Tl6ICl5 [C2/m] by r2SCAN+rVV10 => EFG tensor eigenvalue V$_{zz}$ for I 3.72 ×10²¹ V/m², iodine electric field gradient (EFG) asymmetry parameter 0.65, I quadrupolar coupling constant C$_{Q}$ (absolute value) 62.0 MHz, highest-frequency I NQR line 17.4 MHz
Rb$_{3}$CeAc$_{2}$S$_{6}$ [C2/m, No. 12] by r2SCAN+rVV10 => EFG tensor eigenvalue V$_{zz}$ for Ac 16.4 ×10²¹ V/m², actinium electric field gradient (EFG) asymmetry parameter 0.01
AgZn$_{3}$GaS$_{5}$ [P1, No. 1], n-type carriers by r2SCAN + SOC => 900 K Seebeck coefficient when doped to 1e+18 carriers per cubic centimeter -433 μV/K, 900 K Seebeck coefficient when doped to 1e+19 carriers per cubic centimeter -241 μV/K, 900 K Seebeck coefficient when doped to 1e+20 carriers per cubic centimeter -89 μV/K
Ca$_{2}$BiScO$_{6}$ [P2$_{1}$/c, No. 14], n-type carriers by HSE06 + SOC => 600 K Seebeck coefficient when doped to 1e+18 carriers per cubic centimeter -593 μV/K, 600 K Seebeck coefficient when doped to 1e+19 carriers per cubic centimeter -397 μV/K, 600 K Seebeck coefficient when doped to 1e+20 carriers per cubic centimeter -221 μV/K, 600 K Seebeck coefficient when doped to 1e+21 carriers per cubic centimeter -99 μV/K
SrPtZn, thin film exposing the (10$\bar{1}$0) face, thickness t ≈ 12 Å (ordered-cell indices), La substitution at the outermost Sr sites by MS-B86bl (remark: doubtful) => DOS within ~0.2 eV of E$_{F}$ 0.431 states/eV per atom
Zn$_{2}$Al$_{3}$GaTe$_{8}$ [C2, No. 5] by r2SCAN meta-GGA => directional harmonic mean hole mass ⟨1/m$_{h}$*⟩⁻¹ 0.321 mₑ
sillenite Bi$_{12}$SiO$_{20}$, point defect Al$_{\mathrm{Si}}$, defect formation energy minimized over growth conditions by r2SCAN with HSE06 band edges => defect formation energy at mid-gap 0.02 eV
Ho2CN2O2 [P-3m1], at 20 GPa by DFT (PBEsol) => cell length a 3.514 Å, unit-cell parameter c 7.853 Å, calculated density 7.946 g/cm³, mean nearest-neighbour (NN) spacing 1.738 Å, shortest N–neighbor distance in the first coordination shell 1.219 Å, maximum first-shell bond length around nitrogen 1.219 Å
Mn$_{2}$Rh [Cmcm, No. 63] by r2SCAN meta-GGA => modulus of rigidity (G) 80.0 GPa, tensile modulus 200 GPa, Poisson ratio 0.25, calculated density 8.45 g/cm³, hydrostatic bulk modulus 134 GPa, universal anisotropy index A^U 1.1
BaIrCuAl$_{5}$ [Imm2, No. 44] by r2SCAN meta-GGA => ε$_{1}$ at 633 nm -6.7, dielectric loss factor ε″ at 633 nm wavelength 19
ScGeTaO6 [P42nm] by r2SCAN meta-GGA => optical dielectric constant 4.60, phonon contribution to the static permittivity 19.2, RI 2.15, Δn 0.110, normal-incidence reflectance below the band gap 0.133, clamped-ion polarisability 12.9 Å³ per formula unit
LuAgSn [P$\bar{6}$2m, No. 189] by HSE06 hybrid DFT => calculated band gap E$_{g}$ 0.00 eV
Cu$_{6}$InGe [Pmm2, No. 25] by r2SCAN meta-GGA => plasma energy 7.13 eV, root mean square (RMS) electron velocity on the Fermi surface 9.50 ×10⁵ m/s, ρ·λ 9.56 ×10⁻¹⁶ Ω m², ω$_{p}$,min 6.67 eV, ω$_{p}$,max 7.91 eV, resistivity × MFP along the best axis 8.22 ×10⁻¹⁶ Ω m²
AgSbGa$_{2}$S$_{5}$, freestanding sheet, +1% in-plane biaxial strain by PET-OMat-S (machine-learned potential) => strain energy per atom 1.039 meV per atom, mean in-plane 2D stress (positive = tensile) 1.211 N/m
Ti$_{5}$Ga$_{2}$C$_{3}$(01$\bar{1}$2) [R$\bar{3}$m, No. 166], Ga termination above Ti, Ti, C and TiC by r2SCAN meta-GGA => scalar surface stress ½ Tr f (positive if tensile) 1.6 N/m
CaIrIn$_{3}$ [Pnma, No. 62] by r2SCAN meta-GGA => nearest-neighbour bond length d(Ir–In) 2.65 Å, nearest-neighbour bond length d(Ca–Ir) 3.20 Å
CrPt$_{6}$As [P4/mmm, No. 123] by DFT-LDA => atomic volume 14.6 Å^3/atom
Gd$_{2}$Bi$_{2}$O$_{7}$ [Fd$\bar{3}$m, No. 227] by r2SCAN meta-GGA => μ_Gd 6.88 Bohr magnetons, μ_Bi -0.06 Bohr magnetons
ZrIrPdCu [Pmmm] by r2SCAN meta-GGA => elastic constant C$_{44}$ 113 GPa, elastic constant C$_{55}$ 88.3 GPa, elastic constant C$_{66}$ 120 GPa
MgAlTiS$_{4}$ [Imma, No. 74] by r2SCAN shifted to the HSE06 gap => calculated offset of the absorption onset above the band gap 0.14 eV, absorption threshold for vertical transitions at α = 10 μm⁻¹ 2.37 eV, linear absorption coefficient (direct transitions, 589 nm) 3.2 per μm, ideal PCE at 0.5 μm absorber thickness (direct transitions only) 22.8 %
SrAu10Sn [Pmmm] by r2SCAN meta-GGA => bare Drude plasma energy 4.71 eV, lowest principal unscreened plasma frequency 4.23 eV, LSPR quality factor −ε′/ε″ (λ = 633 nm) 0.70, solar absorptance α$_{s}$ (opaque) 34 %, luminous transmittance of a 10 nm thick film 34 %, spectral width of the hyperbolic regime 0.00 eV
NaErO$_{2}$ [C2/c, No. 15], T/K = 600 by r2SCAN meta-GGA => κ$_{ph}$ 2.7 W m-1 K-1, isotopically pure κ$_{ph}$ 2.7 W m-1 K-1, lattice thermal conductivity κ$_{L}$ for 100 nm grains 2.1 W m-1 K-1, phonon thermal diffusivity 0.89 mm²/s, volumetric heat capacity at constant volume 3.01 MJ/(m³ K), heat-capacity-weighted mean anharmonic linewidth relative to frequency (%) 5.1
NaLa$_{2}$TaO$_{6}$ [P2$_{1}$/c, No. 14] by HSE06 hybrid DFT => calculated minimum direct energy gap 5.906 eV
Cd$_{2}$HgZnTe$_{4}$ [Pm, No. 6], point defect Hg$_{\mathrm{Te}}$ (q = 0) (next to 1 Cd, 1 Hg and 2 Zn), calculated in a cell of 32 atoms by r2SCAN meta-GGA => mean outward relaxation of the nearest neighbours around the defect 0.126 Å, maximum atomic displacement in the host lattice 1.931 Å